First-principles data

Compound  Space group  Theory  Result
RuPtAl$_2$  Fm$\bar{3}$m  r²SCAN  bulk modulus 222 GPa
K$_2$Zr(NH$_2$)$_6$  R$\bar{3}$c  r²SCAN  bulk modulus 24 GPa
Pt$_2$CuZn$_6$  C2/m  r²SCAN  electric field gradient V$_{zz}$ at Cu 2.97 ×10²¹ V/m²; EFG asymmetry (Cu) 0.07; Cu quadrupolar coupling magnitude 15.8 MHz; highest NQR transition frequency for Cu 7.92 MHz
HfGeMoO$_6$  P4$_2$nm  r2SCAN+U  E above hull 80 meV atom⁻¹; calculated density 7.35 g cm⁻³; formation energy with SOC -2.553 eV per atom
BiFeO(AsO$_4$)  P$\bar{1}$  r2SCAN+U  stiffness coefficient c$_{44}$ 39.9 GPa; stiffness coefficient c$_{55}$ 33.5 GPa; stiffness coefficient c$_{66}$ 35.6 GPa; stiffness coefficient c$_{14}$ 3.9 GPa; stiffness coefficient c$_{15}$ 12.7 GPa; stiffness coefficient c$_{16}$ -0.5 GPa
ZrTa3N4  Pm-3m  r²SCAN  mean atomic volume 10.9 Å³ per atom
P63/mmc TiSe(10-10) on Im-3m W(110), fit 4  -  r2SCAN+rVV10  W$_{sep}$ 2.78 J/m^2; minimum atom–atom distance between film and substrate 2.48 Å; V$_{CPD}$ -1.05 eV
La$_4$MgIn$_3$  I4/mmm  r²SCAN  Drude plasma energy ħΩ_p 2.45 eV; rms Fermi velocity ⟨v_F²⟩^(1/2) 2.83 ×10⁵ m/s; resistivity–mean free path product (ρλ) 27.0 ×10⁻¹⁶ Ω m²; lowest Drude plasma frequency 2.43 eV; largest principal value of ω$_p$ 2.49 eV; best-axis ρλ 26.1 ×10⁻¹⁶ Ω m²